Simulation summary

Task: estimate the r²SCAN result for Rh9IrZn2 in No. 123.
Answer: CIE 1976 lightness 90, CIELAB a* 1, CIE b* 4 and colour coordinate C* (CIELAB) 4

Q: What does r²SCAN give for LaAuGa2Al in Imm2?
A: The shear modulus is 48.4 GPa, the Young's modulus E is 123 GPa, the Poisson's coefficient ν is 0.27, the density is 8.13 g/cc, the bulk modulus is 90.9 GPa and the universal elastic anisotropy index is 0.23.

Task: estimate the r²SCAN result for Ag3PdCl6F2 in No. 12.
Answer: minimum Ag–F interatomic distance 2.09 Å and minimum Pd–Cl interatomic distance 2.32 Å

Q: What does r2SCAN with spin–orbit coupling give for electrons in titanium niobate in No. 8?
A: The thermoelectric power at 600 K and a carrier density of 1e+18 cm⁻³ is -614 uV/K, the thermoelectric power at 600 K and a carrier density of 1e+19 cm⁻³ is -416 uV/K, the thermoelectric power at 600 K and a carrier density of 1e+20 cm⁻³ is -220 uV/K and the thermoelectric power at 600 K and a carrier density of 1e+21 cm⁻³ is -49 uV/K.

Task: estimate the r2SCANh result for MgAlH5 in No. 14 (remark: the crystal is unstable).
Answer: energy required to liberate one H2 molecule 0.12 eV per molecule

Task: estimate the HSE06 result for RbLi3U4S12 in No. 204.
Answer: theoretical min. direct gap 2.23 eV

Q: What does r²SCAN give for Ta2CoRhGe2 in No. 6?
A: The heat of formation is -0.5 eV per atom.

Q: What does LDA give for a (11-20)-oriented CsBiSTe surface in No. 160 (film 6.5 angstroms in thickness)?
A: The theoretical E_gap is 1.2 eV.

Q: What does HSE06 give for Ga3Al3N5P in No. 6?
A: The theoretical maximum gap around the Fermi energy is 0.610 eV and the theoretical E_gap (HOMO-LUMO) is 0.610 eV.

Task: estimate the r2SCAN+rVV10 result for Zr5Te6 in No. 164.
Answer: vibrational Helmholtz free energy at 50 K 24 meV/atom, vibrational Helmholtz free energy at 100 K 19 meV/atom, vibrational Helmholtz free energy at 200 K -5 meV/atom, vibrational Helmholtz free energy at 298 K -40 meV/atom, vibrational Helmholtz free energy at 600 K -191 meV/atom and vibrational Helmholtz free energy at 1000 K -451 meV/atom

Q: What does PET-OMat-S (machine-learned potential) give for Zr2AuCu in Pmm2?
A: The V/N is 19 Å^3/atom.

Q: What does r²SCAN give for Hf5NbC5 in No. 12?
A: The resistivity × MFP, worst axis is 22.1 ×10⁻¹⁶ Ω m².

Task: estimate the r²SCAN result for Ti5Zn4Ga in No. 123.
Answer: Ti 3d partial density of states at the Fermi level per eV per Ti atom 0.74, Zn 3d partial density of states at the Fermi level per eV per Zn atom 0.014, Ga 4s partial density of states at the Fermi level per eV per Ga atom 0.013 and Ga 4p partial density of states at the Fermi level per eV per Ga atom 0.14

Task: estimate the HSE12 result for the (10-10) surface of MnNi3Zn2 in P-3m1 (3.5 Å film) (remark: doubtful: the result may have an error that comes from the set-up or the analysis).
Answer: largest on-site spin moment 4.201 μB

Task: estimate the r2SCAN+rVV10 result for ScInTe3 in No. 36.
Answer: heat of formation -0.9 eV per atom

Task: estimate the PBEsol result for a Cu-for-Co substitution (Cu_Co) (site 3 of 3) in Ti2Co3Sn2 in No. 160 (substituted fraction x = 1/12).
Answer: unit-cell edge length a 4.200 Å, cell length c 20.39 Å, mean distance between the dopant and its 14 nearest neighbours 2.758 Å and relative change in volume per atom 0.518 %

Task: estimate the r2SCAN+rVV10 result for BiNi2Se2 in No. 194.
Answer: heat of formation -0.2 eV per atom

Q: What does r²SCAN give for a (110)-oriented Co3CuAl2 surface in No. 99 (film 7.9 angstroms in thickness)?
A: The density of states within about 0.2 eV of the Fermi energy is 0.656 states/eV per atom, the spin polarization near the Fermi level is -52.77 % and the largest on-site spin moment is 1.836 μB.

Q: What does r²SCAN give for Pd8Cu2Al in C2/m?
A: The unsigned quadrupole coupling constant (QCC) of Al is 1.86 MHz and the highest Al NQR frequency is 0.543 MHz.

Task: estimate the r2SCAN with HSE06 band edges result for a C-for-O substitution (C_O) in cadmium orthoarsenate in No. 14 (4e site, x = 0.12, y = 0.56, z = 0.11, in the growth limit that most favours the defect) (remark: further charges may be stable).
Answer: formation energy in the +4 charge state with the Fermi level at the valence band maximum -4.64 eV, formation energy in the +1 charge state with the Fermi level at the valence band maximum 1.67 eV, formation energy in the 0 charge state with the Fermi level at the valence band maximum 4.64 eV and formation energy in the -1 charge state with the Fermi level at the valence band maximum 8.51 eV

Task: estimate the MACE-MPA-0 (machine-learned potential) result for neutral antisite Cd on the Mg sublattice (Cd_Mg) (site 1 of 3) in Mg3CdZn3O7 in No. 8 (28-atom host supercell, chemical potentials taken from the elemental phases).
Answer: formation enthalpy 3.4 eV

Q: What does r²SCAN give for Rh6ZnPt in No. 65?
A: The theoretical E_gap is 0.0 eV.

Q: What does TM give for LN-type zinc tin trioxide?
A: The V/N is 11 Å^3/atom.

Q: What does r2SCAN+U give for Ni5FeO4(BO3)2 in No. 26?
A: The electron band mass is 2.00 m_e.